Task: estimate the r²SCAN result for tetragonal AuAlS<sub>2</sub> (P4<sub>2</sub>/m, no. 84).
Answer: E<sub>f</sub> -0.80 eV atom⁻¹

Task: estimate the r²SCAN+rVV10 result for monoclinic Rb<sub>3</sub>LiCe<sub>2</sub>S<sub>6</sub> (C2/m, no. 12).
Answer: NN Ce–S separation 2.74 Å, NN Li–S separation 2.82 Å and NN Rb–S separation 3.26 Å

Q: What does r²SCAN+rVV10 give for Rb3La3ZrTe8 (R-3m)?
A: The Te 5s orbital occupancy per atom is 1.8, the VBM-referenced center of mass of the occupied Te 5s partial DOS is -9.83 eV, the Te 5p orbital occupancy per atom is 4.7 and the VBM-referenced center of mass of the occupied Te 5p partial DOS is -1.46 eV.

Task: estimate the r²SCAN and r²SCAN+rVV10 result for Ho2Se3 (Fddd).
Answer: highest polar longitudinal optical phonon frequency 223 cm-1

Task: estimate the r²SCAN result for rhombohedral NiPd (R-3m, no. 166).
Answer: main component V<sub>zz</sub> of the EFG tensor at Ni -2.15 ×10²¹ V/m², quadrupole asymmetry parameter for nickel 0.00, size of the Ni NMR quadrupolar coupling C<sub>Q</sub> 8.40 MHz, maximum nickel nuclear quadrupole resonance (NQR) frequency 4.20 MHz, main component V<sub>zz</sub> of the EFG tensor at Pd 3.94 ×10²¹ V/m² and quadrupole asymmetry parameter for palladium 0.00

Task: estimate the r²SCAN result for Ba3Zn2Ga3 (C2/m).
Answer: C<sub>44</sub> 14.4 GPa, C<sub>55</sub> 8.8 GPa, C<sub>66</sub> 29.6 GPa, C<sub>15</sub> -2.4 GPa, C<sub>25</sub> -0.7 GPa and C<sub>35</sub> 1.0 GPa

Task: estimate the r²SCAN result for PbGaNbO5 (C2/c).
Answer: electron effective mass for density of states calculations 1.9 mₑ, effective density of states for electrons at T = 300 K 6.7e+19 cm⁻³, CB1–CB2 separation 0.02 eV, hole effective mass 0.74 mₑ, hole DOS effective mass 0.83 mₑ and VB effective density of states at 300 K 1.9e+19 cm⁻³

Task: estimate the r²SCAN result for WMo2Ga8 (C2/m).
Answer: total solar absorptance of an opaque surface 50 %, light transmittance τ<sub>v</sub> of a 10 nm layer 17 %, hyperbolic spectral bandwidth Δ(ħω) 0.00 eV and mean imaginary dielectric constant ε₂ due to interband transitions at wavelengths of 800 to 2500 nm 11

Q: What does r²SCAN and r²SCAN+rVV10 give for orthorhombic CsTmSiS4 (P2_12_12_1) (remark: signs depend on the cell's orientation)?
A: The r52 (electronic contribution) is 0.15 pm/V, the r63 (electronic contribution) is 0.13 pm/V and the r41 (electronic contribution) is 0.16 pm/V.

Task: estimate the r²SCAN+rVV10 result for triclinic C<sub>10</sub>H<sub>10</sub>N<sub>4</sub>O (P-1, no. 2).
Answer: average partial charge on carbon by Bader partitioning 0.26 e, average partial charge on hydrogen by Bader partitioning 0.19 e, average partial charge on oxygen by Bader partitioning -1.25 e and average partial charge on nitrogen by Bader partitioning -0.81 e

Q: What does r²SCAN give for cubic Y<sub>2</sub>AgAu (Fm-3m, no. 225)?
A: The plasma frequency is 4.49 eV, the root-mean-square Fermi velocity is 5.86 ×10⁵ m/s and the λ × ρ<sub>0</sub> is 14.7 ×10⁻¹⁶ Ω m².

Task: estimate the r²SCAN result for tetragonal WFe<sub>2</sub>Pt (I-4m2, no. 119).
Answer: Fermi-level density of states g(E<sub>F</sub>) in the presence of SOC 0.57 per eV per atom and spin-orbit-corrected cohesive energy E<sub>coh</sub> 5.51 eV atom⁻¹